Simulation summary

ErSeI (Pmmn) (ε_biax = +0.5% in the (001) plane) was studied in rVV10 (remark: not the ground state), where its lattice constant a equals 4.244 Å, its b equals 5.699 Å, its unit-cell edge length c equals 8.595 Å, its calculated density equals 5.961 g/cm^3, its mean nearest-neighbour distance equals 2.926 Å and its minimum first-shell coordination distance d_min of I equals 3.053 Å.